Computed values

We ran r2SCAN + SOC on CsTaB2O6 (space group Pmn2_1, #31) and found that its valence spin splitting is 0.00 meV, its conduction spin splitting is 16 meV and its conduction spin splitting coefficient α is 0.23 eV Å.
When Ba3B2S6 (space group C2/c, #15) is calculated with r2SCAN + SOC, the valence spin splitting is 0.00 meV, the valence spin splitting coefficient α is 0.00 eV Å, the conduction spin splitting is 0.00 meV and the conduction spin splitting coefficient α is 0.00 eV Å.